crystal  space group  method  result
Sr$_{2}$Zr$_{3}$N$_{5}$  R$\bar{3}$m, no. 166  r2SCAN meta-GGA  volume of the conventional unit cell (hexagonal axes) 420.0 Å³; number of atoms in the cell 30; volume per atom 14.00 Å³
CsI  P6$_{3}$/mmc, no. 194  GGA-PBEsol  conventional cell volume 223.1 Å³; number of formula units Z 2
AmSe$_{2}$At$_{2}$  P$\bar{1}$, no. 2  r2SCAN+rVV10  unit-cell volume (10 atoms) 360.6 Å³; volume per atom 36.06 Å³
MnNiRuSn  F$\bar{4}$3m, no. 216  r2SCAN meta-GGA  unit cell volume 232.5 Å³; number of formula units Z 4
RbLuCdF$_{6}$  P$\bar{3}$, no. 147  r2SCAN meta-GGA  unit cell volume 265.3 Å³; number of atoms in the cell 18
tetragonal PtS  -  r2SCAN meta-GGA  unit cell volume 74.68 Å³; number of formula units Z 2
SrMgAuSi$_{2}$  F222, no. 22  optPBE-vdW  unit-cell volume 419.9 Å³; number of atoms in the cell 20
LaIrSi$_{3}$  I4mm, no. 107  GGA-PBEsol  unit cell volume 177.9 Å³; number of formula units Z 2; volume per atom 17.79 Å³
CsPtAg  P6$_{3}$/mmc, no. 194  r2SCAN meta-GGA  unit-cell volume 189.8 Å³; number of formula units Z 2
ZnGeO$_{2}$  Cmc2$_{1}$, no. 36  MACE-MPA-0 (machine-learned potential)  cell volume 204.3 Å³; number of atoms in the cell 16
BeZn2CdSeTe3  Cm  HSE06 hybrid DFT  unit cell volume (Z = 2) 435.3 Å³
Hg$_{5}$S$_{3}$Se$_{2}$  R3m, no. 160  MACE-MPA-0 (machine-learned potential)  unit cell volume (hexagonal axes) 859.6 Å³; number of formula units Z 3
RhPd  P4/mmm, no. 123  r2SCAN meta-GGA  unit-cell volume 28.60 Å³; number of formula units Z 1; volume per atom 14.30 Å³
PtPd  P-6m2  DFT-LDA  volume of the unit cell (2 atoms) 29.15 Å³; volume per atom 14.57 Å³
CeAs2O6F2  P-3m1  r2SCAN+rVV10  unit cell volume (Z = 1) 159.9 Å³; volume per atom 14.54 Å³
Cu$_{3}$Ga$_{2}$Sb  P4/mmm, no. 123  OFR2  cell volume (6 atoms) 92.21 Å³
Sn$_{3}$As$_{2}$  Pn$\bar{3}$m, no. 224  r2SCAN meta-GGA  unit cell volume (10 atoms) 306.7 Å³
K$_{2}$MnVCl$_{6}$  P2$_{1}$/c, no. 14  r2SCAN+U  unit-cell volume (20 atoms) 488.0 Å³; volume per atom 24.40 Å³
CdZnTe$_{2}$  P$\bar{4}$m2, no. 115  PET-OMAD-S+D3(BJ) (machine-learned potential)  unit cell volume (4 atoms) 119.4 Å³
CuBe2  Fd-3m  r2SCAN meta-GGA  volume of the conventional unit cell 211.9 Å³; number of atoms in the cell 24
SrZnO$_{2}$  R$\bar{3}$m, no. 166  vdW-DF3-opt1  cell volume V (hexagonal axes) 220.8 Å³; number of atoms in the cell 12
Sr$_{2}$BiAsO$_{2}$Te$_{3}$  Cm, no. 8  GGA-PBEsol  cell volume V 468.4 Å³; number of formula units Z 2
InScAl$_{2}$N$_{4}$  P$\bar{4}$2m, no. 111  SevenNet-0 (machine-learned potential)  cell volume V 102.9 Å³; number of formula units Z 1; volume per atom 12.86 Å³
SrAuGa$_{2}$Si  I4mm, no. 107  r2SCAN meta-GGA  unit cell volume (10 atoms) 205.1 Å³; volume per atom 20.51 Å³
ScPO$_{4}$  P6$_{3}$mc, no. 186  r2SCAN meta-GGA  volume of the conventional unit cell 260.3 Å³; number of formula units Z 2
AgEuHfWO6  F-43m  GGA-PBEsol  cell volume V (Z = 4) 510.0 Å³; volume per atom 12.75 Å³
Te3Se3  R3  r2SCAN meta-GGA  unit cell volume (hexagonal axes) 588.1 Å³; number of atoms in the cell 18
Ta22TlGa5SnC16  R3m  r2SCAN meta-GGA  unit-cell volume (hexagonal axes) 1804 Å³; number of atoms in the cell 135; volume per atom 13.36 Å³
Ba$_{2}$RuTaO$_{6}$  Fm$\bar{3}$m, no. 225  SevenNet-0 (machine-learned potential)  conventional cell volume (Z = 4) 553.2 Å³; volume per atom 13.83 Å³
GdBi$_{16}$InAs$_{6}$Te$_{18}$  P1, no. 1  r2SCAN+rVV10  unit cell volume 1401 Å³; number of atoms in the cell 42
Ca2CoWO6  P21/c  r2SCAN+U  unit cell volume (20 atoms) 233.0 Å³
VGe$_{2}$  I4/mmm, no. 139  WC  conventional cell volume 86.58 Å³; number of atoms in the cell 6; volume per atom 14.43 Å³